Calculated properties

hexagonal Cl1 Hg2 N1 (P6_3/mmc, no. 194) by PBEsol -> volume of the conventional unit cell (16 atoms) 416.1 Å³
orthorhombic S8 Ta1 W2 Zr1 (Pmm2, no. 25) by GFN1-xTB (tight binding) -> unit cell volume 213.9 Å³, number of formula units Z 1